- Na5Li3F8 [No. 139]: SevenNet-0+D3(BJ) (machine-learned potential) unit cell volume 349.0 Å³, number of formula units Z 2